DFT results

Compound & Space group & Functional & DOS effective mass md* of the conduction band [m_0] & Nc at 300 K [per cm³] & Energy offset of the second conduction band from the first [eV] & Effective mass of a hole (m*h) [m_0] & Hole density-of-states effective mass [m_0] & Valence-band effective DOS at 300 K [per cm³] \\
\hline
LaPrO2Te & I4mm & DFT (r2SCAN) & 5.4 & 3.2e+20 & 1.00 & 0.56 & 3.0 & 1.3e+20 \\